Computed values

1. Np2FeN3 (Immm): r²SCAN product of resistivity and electron mean free path along the least favourable axis 28.9 ×10⁻¹⁶ Ω m², degree of spin polarization of the current -25 %
2. Nb2Cr3Ga (R-3m): r²SCAN product of resistivity and electron mean free path along the least favourable axis 13.7 ×10⁻¹⁶ Ω m²
3. Ga2La6N (C2/m): r²SCAN product of resistivity and electron mean free path along the least favourable axis 37.8 ×10⁻¹⁶ Ω m²
4. La2Pt4Ge3Bi (P-4m2): r²SCAN product of resistivity and electron mean free path along the least favourable axis 21.0 ×10⁻¹⁶ Ω m²
5. Pt7ZrGe2 (I4/mmm): r²SCAN product of resistivity and electron mean free path along the least favourable axis 22.2 ×10⁻¹⁶ Ω m²
6. Ru6Ta5Ge (Immm): r²SCAN product of resistivity and electron mean free path along the least favourable axis 19.1 ×10⁻¹⁶ Ω m²
7. Sc8IrGa3 (P63mc): r²SCAN product of resistivity and electron mean free path along the least favourable axis 491 ×10⁻¹⁶ Ω m²
8. PtFeZr4 (I422): r²SCAN product of resistivity and electron mean free path along the least favourable axis 24.8 ×10⁻¹⁶ Ω m², degree of spin polarization of the current 7 %